We ran HSE06 on AuMnTlS<sub>2</sub> [No. 67] and found that its computed band-gap energy is 1.5 eV.

When C<sub>13</sub>H<sub>14</sub>AgClN<sub>2</sub>O<sub>4</sub>S<sub>2</sub> [No. 2] is calculated with r²SCAN+rVV10, the average net Bader charge per Ag atom is 0.61 e, the average net Bader charge per C atom is 0.12 e, the average net Bader charge per O atom is -1.05 e, the average net Bader charge per N atom is -1.29 e, the average net Bader charge per H atom is 0.08 e and the average net Bader charge per S atom is 0.12 e.